First-principles data

rhombohedral BiSc6O12 (bismuth scandium oxide) (R-3, rhombohedral) was studied in r²SCAN, where its vibrational entropy S_vib at T = 50 K equals 19 J/(mol K), its vibrational entropy S_vib at T = 100 K equals 78 J/(mol K), its vibrational entropy S_vib at T = 200 K equals 228 J/(mol K), its vibrational entropy S_vib at T = 298 K equals 363 J/(mol K), its vibrational entropy S_vib at T = 600 K equals 654 J/(mol K) and its vibrational entropy S_vib at T = 1000 K equals 885 J/(mol K).
monoclinic Hf-Pd-Au compound Hf2Pd3Au4 (C2/m, monoclinic) was studied in r²SCAN, where its energy above hull (E_hull) equals 5 meV/atom, its cohesive energy equals 4.93 eV per atom, its electronic density of states at the Fermi level N(EF) equals 0.29 per eV per atom, its γ_bare equals 6.12 mJ/(mol K²), its ρ equals 15.97 g/cm3 and its spin-orbit-corrected formation energy per atom equals -0.647 eV per atom.
Within r²SCAN, trigonal InO6TeY (P-31c, trigonal) is found to have a vibrational entropy S_vib at T = 50 K of 10.8 J/(mol K), a vibrational entropy S_vib at T = 100 K of 41.4 J/(mol K), a vibrational entropy S_vib at T = 200 K of 108.9 J/(mol K), a vibrational entropy S_vib at T = 298 K of 169.2 J/(mol K), a vibrational entropy S_vib at T = 600 K of 302.4 J/(mol K) and a vibrational entropy S_vib at T = 1000 K of 411.3 J/(mol K).
hexagonal TiWInC (titanium tungsten indium carbide) (P63mc, hexagonal) was studied in PBEsol+DMFT, where its coefficient of the T-linear term in the electronic heat capacity equals 3.796 mJ/(mol K²).
Within r²SCAN, monoclinic ordered TiGe0.25Si0.75 (P21/m, monoclinic) is found to have an energy above hull (E_hull) of 14 meV/atom, a cohesive energy of 5.33 eV per atom, an electronic density of states at the Fermi level N(EF) of 0.23 per eV per atom, a γ_bare of 1.08 mJ/(mol K²) and a ρ of 4.81 g/cm3.
Within r²SCAN, orthorhombic Ru2ZnSi (ruthenium zinc silicide) (Cmcm, orthorhombic) is found to have an energy above hull (E_hull) of 31 meV/atom, a cohesive energy of 5.06 eV per atom, an electronic density of states at the Fermi level N(EF) of 0.41 per eV per atom, a γ_bare of 3.88 mJ/(mol K²) and a ρ of 9.17 g/cm3.
orthorhombic Cs2CoCl4 (cesium cobalt chloride) (Pnma, orthorhombic) was studied in r2SCAN+U+rVV10, where its CV at 50 K equals 93.8 J/(mol K), its CV at 100 K equals 133.0 J/(mol K), its CV at 200 K equals 158.9 J/(mol K), its CV at 298 K equals 166.6 J/(mol K), its CV at 600 K equals 172.9 J/(mol K) and its CV at 1000 K equals 173.6 J/(mol K).
Within r2SCAN+rVV10, monoclinic BaGeP (P21/m, monoclinic) is found to have an energy above hull (E_hull) of 64 meV/atom, a cohesive energy of 4.11 eV per atom, an electronic density of states at the Fermi level N(EF) of 0.40 per eV per atom, a γ_bare of 2.85 mJ/(mol K²) and a ρ of 4.51 g/cm3.
Within r²SCAN, cubic Zr6Tl2H (zirconium thallium hydride) (Fm-3m, cubic) is found to have an energy above hull (E_hull) of 8 meV/atom, a cohesive energy of 4.76 eV per atom, an electronic density of states at the Fermi level N(EF) of 0.49 per eV per atom, a γ_bare of 10.44 mJ/(mol K²), a ρ of 8.81 g/cm3 and a spin-orbit-corrected formation energy per atom of -0.269 eV per atom.
MoO2F2 (Cmcm) was studied in r2SCAN+rVV10, where its CV at 50 K equals 17.5 J/(mol K), its CV at 100 K equals 44.0 J/(mol K), its CV at 200 K equals 76.0 J/(mol K), its CV at 298 K equals 92.5 J/(mol K), its CV at 600 K equals 113.5 J/(mol K) and its CV at 1000 K equals 120.0 J/(mol K).
rhombohedral La-Sc compound La2Sc3 (R-3m, rhombohedral) was studied in r²SCAN, where its energy above hull (E_hull) equals 102 meV/atom, its cohesive energy equals 3.89 eV per atom, its electronic density of states at the Fermi level N(EF) equals 0.99 per eV per atom, its γ_bare equals 11.65 mJ/(mol K²) and its ρ equals 4.71 g/cm3.
orthorhombic PbYbCuSe3 (lead ytterbium copper selenide) (Pnma, orthorhombic) was studied in r²SCAN, where its energy above hull (E_hull) equals 13 meV/atom, its cohesive energy equals 3.79 eV per atom, its electronic density of states at the Fermi level N(EF) equals 0.69 per eV per atom, its γ_bare equals 9.78 mJ/(mol K²), its ρ equals 7.78 g/cm3 and its spin-orbit-corrected formation energy per atom equals -1.040 eV per atom. Measurements on PbYbCuSe3 (orthorhombic) find a density of 8.048 g/cm³ (calculated from X-ray cell).